Computed values

Ga5P4Sb in #8 | HSE06 | electron band mass 0.27 m_e
PbYCuSe2S in #63 | r2SCAN | electron band mass 0.70 m_e
KNaH4N2 in #6 | HSE06 | electron band mass 0.46 m_e
Bi2SiN2O2 in P-3m1, on the lattice of Bi2CN2O2 | vdW-DF-C09 | electron band mass 0.56 m_e
CaYCuS3 in #11 | r2SCAN | electron band mass 0.55 m_e
CO2 in #60, at 4 GPa | LDA | electron band mass 0.79 m_e
Ba3In2O5Se in P4/mmm | mTASK | electron band mass 0.24 m_e
Sr2SeF2 in I4/mmm | r2SCAN | electron band mass 0.68 m_e
HInSe2 in R3m | r2SCAN | electron band mass 0.17 m_e
CsRbTlBr3 in P21/m | r2SCAN+rVV10 | electron band mass 1.90 m_e
Cs2AgVS4 in #70 | r2SCAN+rVV10 | electron band mass 5.10 m_e
Cs3Rb2Br5 in #12 | r2SCAN+rVV10 | electron band mass 0.39 m_e
BaSrCa4P2Bi2 in #107 | WC | electron band mass 0.16 m_e
Cu2InGaS4 in #121, at 4.5 GPa | TASK | electron band mass 0.22 m_e
Ra2VBr6 in #14 | r2SCAN+U+rVV10 | electron band mass 11.00 m_e
K2ReI6 in #14 | r2SCAN+rVV10 | electron band mass 1.60 m_e
thenardite-type Cd2SiO4 | r2SCAN | electron band mass 0.32 m_e
KIn(CO3)2 in R-3 | r2SCAN | electron band mass 0.96 m_e
CsSi2BO6 in #142 | r2SCAN | electron band mass 0.48 m_e
Pb5GeSe6 in C2/m | LDA (remark: doubtful: the gap is so narrow that the bands may be inverted) | electron band mass 0.11 m_e
RbAgMg2F6 in #123 | r2SCAN | electron band mass 0.68 m_e
TlCaSeI in #160 | r2SCAN+rVV10 | electron band mass 1.40 m_e
La4Se3SO4 in #8 | vdW-DF2 | electron band mass 0.46 m_e
SrPtO3 in #182, on the lattice of CaPtO3 | r2SCAN+D3(BJ) (remark: doubtful) | electron band mass 1.90 m_e
beta-cristobalite SiO2 in #122, +1.2% biaxial strain in the (100) plane | r2SCAN | electron band mass 0.56 m_e; vs experimental value: SiO2 (amorphous): electron mass = 0.5 m_e (film, tunnelling effective mass, thermally grown thin oxide, Fowler-Nordheim tunnelling)
CaB2S4 in I4/m | rVV10 | electron band mass 0.57 m_e
KNa2AuS2 in #58 | r2SCAN+rVV10 | electron band mass 0.71 m_e
Cs3Al2As3 in #11 | r2SCAN+rVV10 | electron band mass 0.52 m_e
Al2Sc3N5 in #12 | r2SCAN | electron band mass 0.35 m_e
Ca2Y3NpN6 in #12 | r2SCAN | electron band mass 0.51 m_e
SrAs2S4 in #1 | r2SCAN+rVV10 | electron band mass 0.39 m_e
AgBS2 in #161 | r2SCAN | electron band mass 1.80 m_e